r2SCAN run on monoclinic Co15RuAl15B in Cm finished: unit cell volume = 719.4 Å³, number of formula units Z = 2, volume per atom = 11.24 Å³
EAM (force field) run on hcp Au finished: cell volume (2 atoms) = 33.94 Å³
PET-OMat-S (machine-learned potential) run on cubic Ti in Fm-3m finished: unit cell volume (4 atoms) = 68.94 Å³
PBE run on CaFeO2 in P4/mmm finished: volume of the unit cell (4 atoms) = 47.66 Å³, volume per atom = 11.91 Å³
AM05 run on tetragonal Ti4Ru3Al in P4/mmm finished: cell volume = 115.5 Å³, number of atoms in the cell = 8
PET-MAD-S 1.6 (machine-learned potential) run on orthorhombic Sc2Ru3In in Cmmm finished: cell volume (12 atoms) = 195.7 Å³
r2SCAN run on orthorhombic NbInSn in Fdd2 finished: volume of the conventional unit cell = 498.7 Å³, number of formula units Z = 8
r2SCAN run on triclinic Na3Nb4O12 in P1 finished: cell volume (Z = 1) = 239.8 Å³, volume per atom = 12.62 Å³
r2SCAN run on Na2HgSe2 in I4/mmm finished: unit-cell volume = 294.4 Å³, number of atoms in the cell = 10
TPSS run on tetragonal SnPb2Ge3 in I-4m2 finished: unit cell volume = 383.2 Å³, number of formula units Z = 2
r2SCAN+rVV10 run on rock-salt NbC finished: cell volume (Z = 4) = 89.60 Å³, volume per atom = 11.20 Å³
PBEsol run on LaIn3 in Pm-3m finished: cell volume = 104.1 Å³, number of formula units Z = 1
r2SCAN run on D03 Fe3Ge finished: cell volume (16 atoms) = 190.3 Å³
OFR2 run on orthorhombic Mn5Co3 in Cmmm finished: unit cell volume = 173.0 Å³, number of atoms in the cell = 16
HSE06 run on hexagonal Ti6PtSn2 in P-62m finished: unit-cell volume = 160.6 Å³, number of atoms in the cell = 9
r2SCAN run on tetragonal Mg3Au2In in P4/mmm finished: volume of the unit cell (6 atoms) = 114.9 Å³
r2SCAN run on hexagonal KBeP in P-6m2 finished: conventional cell volume = 62.35 Å³, number of formula units Z = 1
r2SCAN run on CuIn3Se5 in P1 finished: conventional cell volume = 246.3 Å³, number of formula units Z = 1
PBEsol run on ZnHgPb2O6 in R3 finished: cell volume V (hexagonal axes) = 397.7 Å³, number of formula units Z = 3
PBEsol+D3(BJ) run on rhombohedral Sr2AgP in R-3m finished: cell volume V (hexagonal axes, 12 atoms) = 359.5 Å³
MACE-MPA-0 (machine-learned potential) run on monoclinic Ba3Zn2Pb2Ge2 in Cm finished: unit cell volume = 573.0 Å³, number of atoms in the cell = 18
PET-MAD-S 1.6 (machine-learned potential) run on cubic Sr in Im-3m finished: cell volume V = 111.5 Å³, number of atoms in the cell = 2
r2SCAN run on monoclinic CaAm2(BO3)2 in C2/m finished: volume of the conventional unit cell (Z = 2) = 276.5 Å³, volume per atom = 12.57 Å³
rev-vdW-DF2 run on trigonal WPtS2Se2 in P3m1 finished: unit cell volume (6 atoms) = 121.4 Å³